DFT results

Task: estimate the r2SCAN+rVV10 with HSE06 band edges result for a substitutional Co impurity at the Mg site in Cd3MgTe4 [#215].
Answer: PL FWHM (300 K, hole capture, initial charge -1) 0.23 eV

Q: What does r2SCAN with HSE06 band edges give for a substitutional Ho impurity at the Al site in hexagonal tungsten bronze-type AlF3 (Wyckoff 8d, x = 0.25, y = 0.25, z = 0)?
A: The PL band width W(300 K) for electron capture by the +1 state is 1.01 eV.

Q: What does r2SCAN+rVV10 with HSE06 band edges give for C on As's site in Ca2MgAs2 [Cmc21] (site 4a at 0 0.18 0.75) (remark: further charges may be stable)?
A: The PL band width W(300 K) for electron capture by the 0 state is 0.33 eV.

Q: What does r2SCAN with HSE06 band edges give for C on O's site in zircon-type ScPO4 [I41/amd] (remark: further charges may be stable)?
A: The PL FWHM (300 K, hole capture, initial charge -1) is 0.71 eV.

Q: What does r2SCAN with HSE06 band edges give for a substitutional N impurity at the O site in Sr4O4Se3 [#6] (2c (0.18, 0.14, 0.36)) (remark: further charges may be stable)?
A: The PL band width W(300 K) for electron capture by the 0 state is 0.50 eV.

Q: What does r2SCAN with HSE06 band edges give for a substitutional Li impurity at the Mg site in InMg2SbN4 [#31] (remark: further charges may be stable)?
A: The PL band width W(300 K) for electron capture by the 0 state is 0.44 eV.

Q: What does r2SCAN with HSE06 band edges give for a substitutional N impurity at the O site in orthorhombic Ta2ZnO6 (Wyckoff 8d, x = 0.24, y = 0.21, z = 0.07)?
A: The PL band width W(300 K) for electron capture by the 0 state is 0.73 eV.

Q: What does r2SCAN with HSE06 band edges give for a P vacancy in ZnGeAsP [#9]?
A: The PL FWHM (300 K, hole capture, initial charge -1) is 0.22 eV.